DFT results

Within DFT (r2SCAN), CaPd2Zn9 (space group P6/mmm) is found to have an E above hull of 122 meV per atom, a crystal binding energy relative to isolated atoms of 2.21 eV per atom, a density of states at the Fermi level of 0.33 per eV per atom, a band-structure Sommerfeld coefficient γ_band of 9.2 mJ/(mol K²) and a density of 7.32 g/cm³. Ni3Ir13 (space group Amm2, no. 38) was studied in DFT (r2SCAN), where its E above hull equals 80 meV per atom, its crystal binding energy relative to isolated atoms equals 6.59 eV per atom, its density of states at the Fermi level equals 1.09 per eV per atom, its band-structure Sommerfeld coefficient γ_band equals 41.0 mJ/(mol K²), its density equals 20.27 g/cm³ and its formation enthalpy with spin-orbit coupling equals 0.065 eV per atom. Within DFT (r2SCAN), Fe6RhIr5 (space group Cmmm, no. 65) is found to have an E above hull of 1 meV per atom, a crystal binding energy relative to isolated atoms of 5.96 eV per atom, a density of states at the Fermi level of 0.28 per eV per atom, a band-structure Sommerfeld coefficient γ_band of 7.8 mJ/(mol K²), a density of 14.51 g/cm³ and a formation enthalpy with spin-orbit coupling of -0.196 eV per atom. Within DFT (r2SCAN), TiFeZn (space group I4mm, no. 107) is found to have an E above hull of 125 meV per atom, a crystal binding energy relative to isolated atoms of 3.74 eV per atom, a density of states at the Fermi level of 0.68 per eV per atom, a band-structure Sommerfeld coefficient γ_band of 4.80 mJ/(mol K²) and a density of 6.72 g/cm³. GdCuZn2 (space group Cmcm, no. 63) was studied in DFT (r2SCAN), where its E above hull equals 15 meV per atom, its crystal binding energy relative to isolated atoms equals 3.04 eV per atom, its density of states at the Fermi level equals 0.49 per eV per atom, its band-structure Sommerfeld coefficient γ_band equals 4.64 mJ/(mol K²) and its density equals 8.35 g/cm³. Within DFT (r2SCAN), CrRh2Pt (space group I-4m2, no. 119) is found to have an E above hull of 44 meV per atom, a crystal binding energy relative to isolated atoms of 5.21 eV per atom, a density of states at the Fermi level of 1.25 per eV per atom, a band-structure Sommerfeld coefficient γ_band of 11.76 mJ/(mol K²), a density of 13.43 g/cm³ and a formation enthalpy with spin-orbit coupling of -0.196 eV per atom. Co2P5O15 (space group P2/c, no. 13) was studied in r2SCAN+U, where its E above hull equals 29 meV per atom, its density of states at the Fermi level equals 0.22 per eV per atom, its band-structure Sommerfeld coefficient γ_band equals 11.4 mJ/(mol K²) and its density equals 3.20 g/cm³. Within r2SCAN+rVV10, MgIn4Bi2 (space group Cmmm, no. 65) is found to have an E above hull of 85 meV per atom, a crystal binding energy relative to isolated atoms of 2.50 eV per atom, a density of states at the Fermi level of 0.47 per eV per atom, a band-structure Sommerfeld coefficient γ_band of 7.84 mJ/(mol K²), a density of 7.63 g/cm³ and a formation enthalpy with spin-orbit coupling of -0.008 eV per atom. Within DFT (r2SCAN), Sc2Co3Rh (space group P63/mmc, no. 194) is found to have an E above hull of 61 meV per atom, a crystal binding energy relative to isolated atoms of 5.05 eV per atom, a density of states at the Fermi level of 0.49 per eV per atom, a band-structure Sommerfeld coefficient γ_band of 6.96 mJ/(mol K²) and a density of 7.13 g/cm³. η6-Cu5Sn4 (space group C2, no. 5) was studied in DFT (r2SCAN), where its E above hull equals 27 meV per atom, its crystal binding energy relative to isolated atoms equals 3.59 eV per atom, its density of states at the Fermi level equals 0.32 per eV per atom, its band-structure Sommerfeld coefficient γ_band equals 6.75 mJ/(mol K²), its density equals 8.37 g/cm³ and its formation enthalpy with spin-orbit coupling equals 0.030 eV per atom. La2NiGaSi2 (space group Imm2, no. 44) was studied in DFT (r2SCAN), where its E above hull equals 43 meV per atom, its crystal binding energy relative to isolated atoms equals 4.91 eV per atom, its density of states at the Fermi level equals 0.49 per eV per atom, its band-structure Sommerfeld coefficient γ_band equals 6.96 mJ/(mol K²) and its density equals 5.94 g/cm³. Within DFT (r2SCAN), Ba2CuO2Se (space group P4/mmm, no. 123) is found to have an E above hull of 18 meV per atom, a crystal binding energy relative to isolated atoms of 4.72 eV per atom, a density of states at the Fermi level of 0.14 per eV per atom, a band-structure Sommerfeld coefficient γ_band of 2.04 mJ/(mol K²) and a density of 6.18 g/cm³.